Simulation summary

With r²SCAN, we obtain for orthorhombic ScNiSn (Pnma) a Ni quadrupolar coupling constant C_Q (absolute value) of 6.42 MHz, a highest pure quadrupole resonance frequency of nickel of 3.54 MHz, an electric field gradient V_zz at Sn of 11.8 ×10²¹ V/m² and an EFG asymmetry parameter η at the Sn site of 0.15.
Calculations on triclinic LiWCl6 (P1) with r²SCAN+U+rVV10 yield an elastic constant C11 of 24.6 GPa, an elastic constant C12 of 10.0 GPa, an elastic constant C13 of 9.6 GPa, an elastic constant C22 of 25.7 GPa, an elastic constant C23 of 9.6 GPa and an elastic constant C33 of 26.1 GPa.